Calculated properties

When YRhSb2 in P4/nmm is calculated with r²SCAN, the total magnetic moment per atom is 0.10 μ_B/atom.
We ran r²SCAN on HfTiMn2Cu8Ga4 in I4/mmm and found that its total magnetic moment per atom is 0.53 μ_B/atom.
We ran r2SCAN+U on CuMg30MnO32 in P4/mmm and found that its total magnetic moment per atom is 0.06 μ_B/atom.
When CaNi4O8 in R-3m (-1% uniaxial strain along [0001]) is calculated with HISS, the total magnetic moment per atom is 0.15 μ_B/atom.